compound, space group, method, result
AuPd6Zn2, P42/mnm, r²SCAN, average net Bader charge per Pd atom -0.15 e; average net Bader charge per Au atom -0.30 e; average net Bader charge per Zn atom 0.60 e
La2Pd4Si3Sn, P-4m2, r²SCAN, average net Bader charge per La atom 1.61 e; average net Bader charge per Pd atom -0.93 e; average net Bader charge per Sn atom 0.28 e; average net Bader charge per Si atom 0.07 e
Li3S3SeTa, R3m, r2SCAN+rVV10, average net Bader charge per Li atom 0.89 e; average net Bader charge per Ta atom 1.93 e; average net Bader charge per Se atom -1.09 e; average net Bader charge per S atom -1.17 e
BNi2Rh4Sn2, I4/mmm, r²SCAN, average net Bader charge per Ni atom 0.06 e; average net Bader charge per Rh atom -0.46 e; average net Bader charge per Sn atom 0.83 e; average net Bader charge per B atom 0.09 e